{"formula": "Ti2InN", "sg": "R3m", "xc": "DFT-HSE06", "remark": "doubtful: it includes the strain energy of another functional's geometry", "energy relative to the P63/mmc phase [meV/atom]": 25.12}